First-principles data

AuRbKBr<sub>3</sub>F (#6) / HSE06 / unit-cell volume (7 atoms): 219.1 Å³ / volume per atom: 31.30 Å³
Pt<sub>2</sub>Sr<sub>3</sub>Si<sub>4</sub> (#12) / r²SCAN / unit cell volume (18 atoms): 418.5 Å³
Ga<sub>4</sub>HgAs<sub>4</sub>Se (#8) / HSE06+D3 / unit cell volume (20 atoms): 461.6 Å³ / volume per atom: 23.08 Å³
Ti2ZnGa (P4/mmm) / r²SCAN / cell volume V: 61.22 Å³ / number of atoms in the cell: 4
MgAgSc<sub>2</sub> (#63) / r²SCAN / unit cell volume: 341.7 Å³ / number of formula units Z: 4
Co<sub>2</sub>Mg<sub>4</sub>YSr (#38) / HSE06 (remark: doubtful: a missing or small moment may come from starting with too little spin, or none) / cell volume V: 350.5 Å³ / number of atoms in the cell: 16
Pt<sub>8</sub>Ti (#139) / r²SCAN / unit cell volume (Z = 2): 272.7 Å³ / volume per atom: 15.15 Å³
Ti2ReRh (Fm-3m) / r²SCAN / unit cell volume: 236.3 Å³ / number of atoms in the cell: 16
LiN<sub>3</sub>·H<sub>2</sub>O (#193) / r²SCAN / cell volume V (Z = 6): 400.7 Å³
Cr<sub>2</sub>GeO<sub>5</sub> (#15) / r2SCAN+U / unit-cell volume: 315.2 Å³ / number of atoms in the cell: 32
GaIn<sub>3</sub>Cd<sub>2</sub>O<sub>8</sub> (#166) / PBE / volume of the conventional unit cell (hexagonal axes): 576.7 Å³ / number of formula units Z: 3
CeK<sub>2</sub>F<sub>6</sub> (#189) / PET-OMat-S (machine-learned potential) / unit-cell volume (9 atoms): 143.1 Å³
W3Hf2Si10 (C2/m) / PET-OMat-S (machine-learned potential) / volume of the unit cell: 438.5 Å³ / number of formula units Z: 2
Zn<sub>2</sub>AuBa (#160) / OFR2 / cell volume V (hexagonal axes): 295.1 Å³ / number of atoms in the cell: 12
V4WRu5 (P4/mmm) / r²SCAN / cell volume (10 atoms): 136.8 Å³ / volume per atom: 13.68 Å³
MgSrTe<sub>2</sub> (#14) / r2SCAN+rVV10 / unit cell volume (Z = 4): 557.1 Å³